Q: What does DFT (r2SCAN) give for a dilute solid solution of copper in tetragonal titanium trialuminide (TiAl$_3$) (space group I4/mmm) (remark: it replaces Al)?
A: The solution energy at the solubility limit is 0.12 eV and the ΔV on adding the solute is -4.1 Å³ per solute atom.

Task: estimate the DFT (r2SCAN) result for a dilute solid solution of ruthenium in hexagonal SmRhSn (space group P$\bar{6}$2m) (remark: it replaces Rh).
Answer: solution energy at the solubility limit 0.01 eV and ΔV on adding the solute -0.3 Å³ per solute atom

Q: What does DFT (r2SCAN) give for a dilute solid solution of niobium in orthorhombic nickel bismuthide (NiBi) (space group Cmcm) (remark: it replaces Bi)?
A: The solution energy at the solubility limit is 1.45 eV and the ΔV on adding the solute is -7.4 Å³ per solute atom.

Q: What does DFT (r2SCAN) give for a dilute solid solution of antimony in orthorhombic LaMnSi$_2$ (space group Cmcm) (remark: it replaces Si)?
A: The solution energy at the solubility limit is 1.45 eV and the ΔV on adding the solute is 13.7 Å³ per solute atom.

Task: estimate the DFT (r2SCAN) result for a dilute solid solution of silicon in epsilon-nickel nitride (remark: it replaces Ni).
Answer: solution energy at the solubility limit 3.25 eV and ΔV on adding the solute 1.1 Å³ per solute atom

Q: What does DFT (r2SCAN) give for a dilute solid solution of manganese in cubic CaAu$_3$Ga (space group Pa$\bar{3}$) (remark: it replaces Ca)?
A: The solution energy at the solubility limit is 0.31 eV, the ΔV on adding the solute is -3.9 Å³ per solute atom and the magnetic moment m of the solute is 4.5 μ_B.

Q: What does DFT (r2SCAN) give for a dilute solid solution of vanadium in tetragonal Ir$_3$Si (space group I4/mcm) (remark: it replaces Si)?
A: The solution energy at the solubility limit is 0.44 eV and the ΔV on adding the solute is 1.4 Å³ per solute atom.

Task: estimate the DFT (r2SCAN) result for a dilute W solute in D03 Fe3Co (space group Fm-3m) (remark: it replaces Co).
Answer: solution energy at the solubility limit 0.79 eV, ΔV on adding the solute 4.2 Å³ per solute atom and magnetic moment m of the solute -0.7 μ_B

Task: estimate the DFT (r2SCAN) result for a dilute solid solution of manganese in orthorhombic CaPdIn$_2$ (space group Cmcm) (remark: it replaces In).
Answer: solution energy at the solubility limit 0.27 eV, ΔV on adding the solute -3.3 Å³ per solute atom and magnetic moment m of the solute 4.3 μ_B

Task: estimate the DFT (r2SCAN) result for a dilute solid solution of tin in hexagonal BaNi$_9$As$_5$ (space group P6$_3$/mmc) (remark: it replaces As).
Answer: solution energy at the solubility limit 0.08 eV and ΔV on adding the solute 9.1 Å³ per solute atom

Q: What does DFT (r2SCAN) give for a dilute solid solution of palladium in orthorhombic platinum silicide (remark: it replaces Pt)?
A: The solution energy at the solubility limit is -0.02 eV and the ΔV on adding the solute is -0.9 Å³ per solute atom.

Q: What does DFT (r2SCAN) give for a dilute solid solution of barium in ThSi2-type yttrium disilicide (space group I4$_1$/amd) (remark: it replaces Y)?
A: The solution energy at the solubility limit is 0.74 eV and the ΔV on adding the solute is 15.5 Å³ per solute atom.

Q: What does DFT (r2SCAN) give for a dilute solid solution of aluminum in antiperovskite manganese copper nitride (space group Pm$\bar{3}$m) (remark: it replaces Cu)?
A: The solution energy at the solubility limit is 1.64 eV, the ΔV on adding the solute is 1.8 Å³ per solute atom and the magnetic moment m of the solute is -0.3 μ_B.

Q: What does DFT (r2SCAN) give for a dilute N solute on S's site in Nb3VS6 (space group P6322)?
A: The solution energy at the solubility limit is 1.18 eV and the ΔV on adding the solute is -6.6 Å³ per solute atom.

Task: estimate the DFT (r2SCAN) result for a dilute solid solution of manganese in tetragonal TaW$_7$ (space group P4/mmm) (remark: it replaces Ta).
Answer: solution energy at the solubility limit 0.82 eV, ΔV on adding the solute -3.9 Å³ per solute atom and magnetic moment m of the solute 3.1 μ_B

Task: estimate the DFT (r2SCAN) result for a dilute solid solution of silicon in A15 Mo$_3$Al (remark: it replaces Al).
Answer: solution energy at the solubility limit 0.04 eV and ΔV on adding the solute -2.3 Å³ per solute atom

Q: What does DFT (r2SCAN) give for a dilute solid solution of phosphorus in CsCl-type TaW (remark: it replaces W)?
A: The solution energy at the solubility limit is 2.07 eV and the ΔV on adding the solute is -2.5 Å³ per solute atom.

Q: What does DFT (r2SCAN) give for a dilute solid solution of copper in monoclinic MgZr$_5$N$_6$ (space group C2/m) (remark: it replaces Mg)?
A: The solution energy at the solubility limit is 1.28 eV and the ΔV on adding the solute is 1.7 Å³ per solute atom.

Q: What does DFT (r2SCAN) give for a dilute solid solution of selenium in L12 Ni$_3$Cu (remark: it replaces Cu)?
A: The solution energy at the solubility limit is 0.97 eV and the ΔV on adding the solute is 3.8 Å³ per solute atom.

Q: What does DFT (r2SCAN) give for a dilute Sr solute in LaIrIn2 (space group Cmcm) (remark: it replaces La)?
A: The solution energy at the solubility limit is 0.14 eV and the ΔV on adding the solute is 1.3 Å³ per solute atom.

Task: estimate the DFT (r2SCAN) result for a dilute O solute on B's site in Ti3B4 (space group Immm).
Answer: solution energy at the solubility limit 2.67 eV and ΔV on adding the solute 2.5 Å³ per solute atom